Computed values

[r2SCAN] ordered Ba0.5Ca0.5AuIn [P-3m1]: unit cell volume (6 atoms) = 165.2 Å³
[MACE-MPA-0 (machine-learned potential)] TiRu4Al3 [P4/mmm]: unit cell volume = 111.1 Å³, number of atoms in the cell = 8, volume per atom = 13.89 Å³
[PBEsol] Sr2AgBr5 [C2/c]: cell volume = 917.6 Å³, number of formula units Z = 4
[PBE+U] InCu2LuO4 [P-3m1]: unit cell volume = 117.2 Å³, number of atoms in the cell = 8
[r2SCAN] Al2CuMn [P4/mmm]: unit-cell volume (Z = 1) = 53.32 Å³
[r²SCAN+U] BaFeP2O8 [C2/m]: unit cell volume = 323.8 Å³, number of formula units Z = 2
[MACE-MPA-0 (machine-learned potential)] VTiTaHfSi8 [Cm]: cell volume V (Z = 2) = 349.8 Å³, volume per atom = 14.57 Å³
[PBEsol] SnAgLi2 [F-43m]: unit cell volume (16 atoms) = 272.3 Å³
[r²SCANh] Ag2CaTe2 [P-3m1]: unit cell volume (5 atoms) = 138.1 Å³, volume per atom = 27.61 Å³
[r²SCAN+rVV10] ZnCN2 [I-42d]: cell volume (32 atoms) = 409.6 Å³
[r2SCAN] AlLaN2 [I-42d]: unit cell volume = 225.6 Å³, number of atoms in the cell = 16, volume per atom = 14.10 Å³
[PET-MAD-S 1.6 (machine-learned potential)] Ti10B3C3Si4 [P2/m]: cell volume (Z = 1) = 258.4 Å³
[r2SCAN] GaLiS2 [I-42d]: unit cell volume (16 atoms) = 319.5 Å³
[MACE-MPA-0 (machine-learned potential)] Zr3HfS8 [Cmmm] (remark: doubtful: it relaxed to a cell whose proportions differ from the given one's by over 8%): conventional cell volume = 489.5 Å³, number of formula units Z = 2
[r²SCAN+D4] AlCsF4 [P4/mmm]: unit-cell volume = 89.24 Å³, number of atoms in the cell = 6
[PBE] ordered Na0.25Li0.75F [Pm-3m]: conventional cell volume (8 atoms) = 80.26 Å³